Simulation summary

Compound & Space group & Theory & Result \\
\hline
KAlGe & P-6m2 & r²SCAN & unit cell volume (Z = 1) 86.59 Å³ \\
Sm2Tc3Si4 & P-1 & r²SCAN & unit cell volume (Z = 2) 299.0 Å³; volume per atom 16.61 Å³ \\